First-principles data

| crystal | symmetry | method | result |
|---|---|---|---|
| MnBr2 | Cmcm | r2SCAN+U+rVV10 | unit cell volume 667.4 Å³; number of formula units Z 8 |
| A15-type V3Ge | - | HISS | unit cell volume (8 atoms) 103.9 Å³; volume per atom 12.98 Å³ |